formula & space group & functional & remark & result \\
\hline
SrAu$_{2}$GaAl & P4/nmm & r2SCAN meta-GGA & - & elastic tensor component C$_{11}$ 121 GPa; elastic tensor component C$_{12}$ 38.0 GPa; elastic tensor component C$_{13}$ 71.7 GPa; elastic tensor component C$_{33}$ 105 GPa; elastic tensor component C$_{44}$ 26.3 GPa; elastic tensor component C$_{66}$ 20.4 GPa \\
Hf5Si4 & P41212 & r2SCAN meta-GGA & - & elastic tensor component C$_{11}$ 287 GPa; elastic tensor component C$_{12}$ 90.3 GPa; elastic tensor component C$_{13}$ 88.0 GPa; elastic tensor component C$_{33}$ 273 GPa; elastic tensor component C$_{44}$ 87.2 GPa; elastic tensor component C$_{66}$ 109 GPa \\
SrZnCr(PO4)2 & P-1 & r2SCAN+U & - & elastic tensor component C$_{44}$ 58.2 GPa; elastic tensor component C$_{55}$ 43.2 GPa; elastic tensor component C$_{66}$ 50.5 GPa; elastic tensor component C$_{14}$ 14.0 GPa; elastic tensor component C$_{15}$ 27.8 GPa; elastic tensor component C$_{16}$ 10.1 GPa \\
ZnAl$_{2}$(SeO$_{3}$)$_{4}$ & Pc & r2SCAN meta-GGA & - & elastic tensor component C$_{44}$ 44.7 GPa; elastic tensor component C$_{55}$ 45.8 GPa; elastic tensor component C$_{66}$ 38.1 GPa; elastic tensor component C$_{15}$ 13.8 GPa; elastic tensor component C$_{25}$ -1.9 GPa; elastic tensor component C$_{35}$ -6.0 GPa \\
SrMg$_{30}$FeO$_{32}$ & P4/mmm & r2SCAN+U & - & elastic tensor component C$_{11}$ 294 GPa; elastic tensor component C$_{12}$ 91.1 GPa; elastic tensor component C$_{13}$ 95.2 GPa; elastic tensor component C$_{33}$ 303 GPa; elastic tensor component C$_{44}$ 143 GPa; elastic tensor component C$_{66}$ 137 GPa \\
double perovskite Sr$_{2}$ScSbO$_{6}$ & P2$_{1}$/c & r2SCAN meta-GGA & - & elastic tensor component C$_{46}$ -0.3 GPa \\
Ba$_{8}$Pt$_{3}$As & R-3m & r2SCAN+rVV10 & - & elastic tensor component C$_{11}$ 32.4 GPa; elastic tensor component C$_{12}$ 14.3 GPa; elastic tensor component C$_{13}$ 8.9 GPa; elastic tensor component C$_{33}$ 18.5 GPa; elastic tensor component C$_{44}$ 3.7 GPa; elastic tensor component C$_{14}$ 1.4 GPa \\
CaAuZnGa2 & Imm2 & r2SCAN meta-GGA & - & elastic tensor component C$_{44}$ 27.7 GPa; elastic tensor component C$_{55}$ 29.3 GPa; elastic tensor component C$_{66}$ 26.0 GPa \\
CaMn$_{2}$ZrO$_{6}$ & R3 & r2SCAN+U & - & elastic tensor component C$_{11}$ 286 GPa; elastic tensor component C$_{12}$ 143 GPa; elastic tensor component C$_{13}$ 86.1 GPa; elastic tensor component C$_{33}$ 168 GPa; elastic tensor component C$_{44}$ 62.6 GPa; elastic tensor component C$_{14}$ 4.4 GPa \\
C$_{8}$H$_{14}$INO$_{2}$Si & P2$_{1}$ & r2SCAN+rVV10 & - & elastic tensor component C$_{46}$ -0.1 GPa \\
Ba$_{4}$PdP$_{2}$ & I-42d & r2SCAN+rVV10 and r2SCAN & - & elastic tensor component C$_{11}$ 72.5 GPa; elastic tensor component C$_{12}$ 16.2 GPa; elastic tensor component C$_{13}$ 15.8 GPa; elastic tensor component C$_{33}$ 66.6 GPa; elastic tensor component C$_{44}$ 15.6 GPa; elastic tensor component C$_{66}$ 13.8 GPa \\
C$_{3}$H$_{8}$NaO$_{6}$P & P2$_{1}$/c & r2SCAN+rVV10 & - & elastic tensor component C$_{44}$ 21.2 GPa; elastic tensor component C$_{55}$ 10.8 GPa; elastic tensor component C$_{66}$ 14.1 GPa; elastic tensor component C$_{15}$ -2.6 GPa; elastic tensor component C$_{25}$ 3.1 GPa; elastic tensor component C$_{35}$ -8.7 GPa \\
Ga$_{2}$Al$_{2}$Sb$_{2}$O$_{9}$ & Pbam & r2SCAN meta-GGA & - & elastic tensor component C$_{44}$ 83.8 GPa; elastic tensor component C$_{55}$ 61.8 GPa; elastic tensor component C$_{66}$ 90.0 GPa \\
Ca$_{2}$Ir$_{2}$ZnGa$_{3}$ & Cm & r2SCAN meta-GGA & - & elastic tensor component C$_{44}$ 50.2 GPa; elastic tensor component C$_{55}$ 32.4 GPa; elastic tensor component C$_{66}$ 24.5 GPa; elastic tensor component C$_{15}$ -2.8 GPa; elastic tensor component C$_{25}$ 4.2 GPa; elastic tensor component C$_{35}$ 3.4 GPa \\
Ba$_{2}$TiO$_{3}$(TeO$_{3}$) & R3 & r2SCAN meta-GGA & - & elastic tensor component C$_{15}$ 11.0 GPa \\
Ti$_{2}$TaW$_{2}$Mo$_{4}$ & C2/m & r2SCAN meta-GGA & - & elastic tensor component C$_{11}$ 358 GPa; elastic tensor component C$_{12}$ 140 GPa; elastic tensor component C$_{13}$ 189 GPa; elastic tensor component C$_{22}$ 405 GPa; elastic tensor component C$_{23}$ 151 GPa; elastic tensor component C$_{33}$ 322 GPa \\
L12 PdCu$_{3}$ & Pm-3m & r2SCAN meta-GGA & - & elastic tensor component C$_{11}$ 206 GPa; elastic tensor component C$_{12}$ 150 GPa; elastic tensor component C$_{44}$ 78.8 GPa \\
Mg$_{7}$Ga$_{5}$ & C2/m & r2SCAN meta-GGA & elastically unstable & elastic tensor component C$_{44}$ -5.4 GPa; elastic tensor component C$_{55}$ 11.4 GPa; elastic tensor component C$_{66}$ 16.6 GPa; elastic tensor component C$_{15}$ 2.2 GPa; elastic tensor component C$_{25}$ 0.6 GPa; elastic tensor component C$_{35}$ 3.9 GPa \\
Cu3Ag & C2/m & r2SCAN meta-GGA & - & elastic tensor component C$_{44}$ 71.6 GPa; elastic tensor component C$_{55}$ 39.7 GPa; elastic tensor component C$_{66}$ 65.6 GPa; elastic tensor component C$_{15}$ -22.3 GPa; elastic tensor component C$_{25}$ 0.1 GPa; elastic tensor component C$_{35}$ 20.5 GPa \\
monoclinic V$_{2}$O$_{3}$ & - & r2SCAN+U & - & elastic tensor component C$_{11}$ 390 GPa; elastic tensor component C$_{12}$ 134 GPa; elastic tensor component C$_{13}$ 171 GPa; elastic tensor component C$_{22}$ 317 GPa; elastic tensor component C$_{23}$ 153 GPa; elastic tensor component C$_{33}$ 338 GPa \\
Zr$_{2}$SiAs$_{3}$ & P-4m2 & r2SCAN meta-GGA & - & elastic tensor component C$_{11}$ 212 GPa; elastic tensor component C$_{12}$ 79.6 GPa; elastic tensor component C$_{13}$ 62.9 GPa; elastic tensor component C$_{33}$ 241 GPa; elastic tensor component C$_{44}$ 30.9 GPa; elastic tensor component C$_{66}$ 114 GPa \\
La$_{4}$ZnIn$_{3}$ & P4/mmm & r2SCAN meta-GGA & - & elastic tensor component C$_{11}$ 67.8 GPa; elastic tensor component C$_{12}$ 37.1 GPa; elastic tensor component C$_{13}$ 43.5 GPa; elastic tensor component C$_{33}$ 65.5 GPa; elastic tensor component C$_{44}$ 38.1 GPa; elastic tensor component C$_{66}$ 36.7 GPa \\
Mn$_{2}$CuSnGe & Pmma & r2SCAN meta-GGA & - & elastic tensor component C$_{44}$ 34.5 GPa; elastic tensor component C$_{55}$ 38.1 GPa; elastic tensor component C$_{66}$ 58.0 GPa \\
Mo3Ru2N & P4132 & r2SCAN meta-GGA & - & elastic tensor component C$_{11}$ 459 GPa; elastic tensor component C$_{12}$ 247 GPa; elastic tensor component C$_{44}$ 122 GPa \\